Simulation summary

- Al2Ta3C (P4_132): r²SCAN avg. on-site spring constant k of Ta 258 N/m, avg. on-site spring constant k of Al 151 N/m, avg. on-site spring constant k of C 269 N/m
- AgInSe2O8 (R-3): r²SCAN occupation n_4p per Se atom 1.4, occupied Se 4p band center relative to the valence band maximum -5.71 eV, occupation n_2p per O atom 4.8, occupied O 2p band center relative to the valence band maximum -2.66 eV
- In5Se (P4/mmm): r²SCAN unscreened Drude plasma energy 5.24 eV, minimum unscreened plasma energy over polarizations 4.01 eV, lowest plasmon frequency 11.84 eV, plasmonic quality factor −ε1/ε2 at 633 nm 1.1, solar energy absorption of an opaque layer 22 %, light transmittance τv of a 10 nm layer 14 %
- Ba0.5Ca0.5ZrO3/Sr0.5Pb0.5HfO3 on KTa0.75Nb0.25O3(001): a dielectric-dependent hybrid with spin–orbit coupling valence-band offset (Ba0.5Ca0.5ZrO3 minus Sr0.5Pb0.5HfO3) -1.15 eV, calculated Eg(Ba0.5Ca0.5ZrO3) 5.47 eV, calculated Eg(Sr0.5Pb0.5HfO3) 3.88 eV